Calculated properties

La2ScRh3Sb4 in P-4m2 by r²SCAN -> 4d-projected electron count per Rh site in the occupied bands 8.5, rhodium 4d band centre (filled states only, Fermi level at zero) -2.51 eV, 5s-projected electron count per Sb site in the occupied bands 1.5, antimony 5s band centre (filled states only, Fermi level at zero) -10.07 eV, 5p-projected electron count per Sb site in the occupied bands 3.4, antimony 5p band centre (filled states only, Fermi level at zero) -3.55 eV
Pt2HfS4 in I41/a by r2SCAN+rVV10 -> density 9.33 g/cm^3, decomposition energy ΔE_d (compound minus competing phases) 71 meV per atom, cohesive energy 5.46 eV/atom
Sr2Rh3PdSn4 in P-4m2 by r²SCAN -> average volume of strontium atoms by Bader partitioning 19.0 Å3, average volume of rhodium atoms by Bader partitioning 24.4 Å3, average volume of palladium atoms by Bader partitioning 22.5 Å3, average volume of tin atoms by Bader partitioning 22.9 Å3
Cs3Y2ThS6 in C2/m by r2SCAN+rVV10 -> zz component of the Y electric-field-gradient tensor in its principal axis system 1.89 ×10²¹ V/m², EFG asymmetry parameter η at the Y site 0.02, zz component of the Th electric-field-gradient tensor in its principal axis system 14.8 ×10²¹ V/m², EFG asymmetry parameter η at the Th site 0.01, magnitude of the Th quadrupole coupling constant 1114 MHz, highest zero-field quadrupole resonance frequency of the Th nuclei 334 MHz